Computed values

formula & symmetry & theory & remark & result \\
\hline
N3 Sc4 Tl1 & P6$_{3}$/mmc & r2SCAN & - & unit-cell volume 227.8 Å³; number of formula units Z 2; volume per atom 14.24 Å³ \\
D024 ZrPd3 & P63/mmc & HSE06 & - & volume of the conventional unit cell (16 atoms) 254.7 Å³ \\
Cu1 Se2 Zn1 & R3m & MACE-MPA-0 (machine-learned potential) & - & unit cell volume (hexagonal axes, 12 atoms) 270.0 Å³ \\
Au2 Sn1 Te4 Ti1 & Fmm2 & r²SCAN+D3(BJ) & - & volume of the conventional unit cell (32 atoms) 1025 Å³ \\
Cd5 Mg1 S4 Se2 & Pmm2 & SevenNet-0 (machine-learned potential) & - & cell volume 322.8 Å³; number of formula units Z 1 \\
Eu3 O4 Sr1 & Pm$\bar{3}$m & PBE & - & unit cell volume 132.4 Å³; number of atoms in the cell 8 \\
MgCd2S2Se & Imm2 & PET-OMAD-S (machine-learned potential) & - & unit-cell volume 301.3 Å³; number of atoms in the cell 12 \\
YNiO3 & Pnma & r2SCAN & - & unit cell volume (Z = 4) 209.9 Å³; volume per atom 10.50 Å³ \\
C1 Hf4 N1 & I$\bar{4}$m2 & MACE-MPA-0 (machine-learned potential) & - & cell volume V 190.7 Å³; number of formula units Z 2 \\
F1 H2 K3 & Immm & r2SCAN & - & volume of the conventional unit cell (Z = 2) 252.0 Å³; volume per atom 21.00 Å³ \\
I1 In1 O3 & P6$_{3}$ & PBE & doubtful & conventional cell volume (Z = 2) 163.6 Å³ \\
In2 Pt3 & P6$_{3}$/mmc & r2SCAN & - & unit-cell volume (Z = 4) 377.2 Å³; volume per atom 18.86 Å³ \\
Cu1 Hf1 Zr1 & P4/nmm & PET-OMat-S (machine-learned potential) & - & volume of the unit cell (6 atoms) 114.3 Å³; volume per atom 19.04 Å³ \\
Cl1 F1 N2 Th2 & P4/nmm & r²SCAN+rVV10 & - & unit-cell volume 210.6 Å³; number of atoms in the cell 12 \\
aluminum telluride & Cc & vdW-DF-cx & - & volume of the unit cell 643.1 Å³; number of formula units Z 4 \\
rocksalt lead selenide & - & RPBE & - & cell volume 249.6 Å³; number of atoms in the cell 8 \\